formula; space group; case; theory; remark; effective mass of electrons [m_e]
Cd8S5Te3; P3m1; -; r²SCAN; doubtful: the gap is so narrow that the bands may be inverted; 0.12
C15H10Br2N2O2; P-1; -; r2SCAN+rVV10; -; 15.00
C14H13BClF2N3O; P-1; -; r2SCAN+rVV10; -; 3.40
ScGe2TaO6; Amm2; -; GGA-PBEsol; -; 0.55
BiAlSe; P2_1/m; -; r2SCAN+rVV10; -; 0.50
Y2UO6; Immm; -; r²SCAN; -; 3.70
Mg2ZnBN3; P6_3/mmc; -; r²SCAN; -; 0.26
Mg2Ni2Ta2O9; P-3c1; -; r2SCAN+U; -; 7.70
CsGaCdCl6; P312; -; LMBJ; doubtful; 2.63
NaNbS6; Cc; -; r²SCAN; -; 4.30
C11H18N2O2; P-1; -; r2SCAN+rVV10; -; 22.00
Ba5(BO3)3Br; C222_1; -; r²SCAN; -; 0.63
C17H15NO4; P1; +2% biaxial strain parallel to (001); r2SCAN+D3(BJ); -; 4.12
Pb(NH3)2F2; C2/m; -; r2SCAN+rVV10; -; 0.71
GaBN2; P-4m2; +1% uniaxial strain along [110]; r²SCAN; doubtful: the result may have an error that comes from the set-up or the analysis; 0.46
Lu4Hf3O12; P-1; -; r²SCAN; -; 1.40
Zr2ON2; C2; -; r²SCAN; -; 1.70
BaB2S4; R-3c; -; r2SCAN+rVV10; -; 2.30
Na3Ba3Sb2As; P-62m; -; r2SCAN+rVV10; -; 0.35
Rb2MnBr2Cl2; Cmm2; (2,2) superlattice; r²SCAN; "not the ground state; doubtful"; 1.23
C17H18N2O2; P-1; -; r2SCAN+rVV10; -; 1.90
FeAl2Se4; I-4; -; r²SCAN; -; 5.10
NaCl2F; P4/mmm; -; GGA-PBEsol; -; 0.49
CdNb2O6; Amm2; -; SCAN; -; 1.20
CaZnOS; P6_3mc; -; r²SCAN; -; 0.29
Cd2TeSe; P-4m2; -; r2SCAN+rVV10; -; 0.10
Cu3Ga3Te4Se2; Cc; -; r2SCAN+rVV10; -; 0.10
BaGe2As2; P4_2mc; -; r2SCAN+rVV10; -; 0.32
BaNi2F8; C2; -; r2SCAN+U; -; 3.90
RbMgVBr6; C2; -; r2SCAN+U+rVV10; -; 8.00
K2ZrBr2Cl4; C2/m; -; r2SCAN+rVV10; -; 3.00
Ba2CeAlS5; Cmc21; -; r2SCAN+rVV10; -; 0.60